Calculated properties

At the r2SCAN level, Sm2MnGa6 (Fm-3m) shows a Sm-projected mean phonon frequency of 108 cm-1, a Mn-projected mean phonon frequency of 202 cm-1 and a Ga-projected mean phonon frequency of 151 cm-1.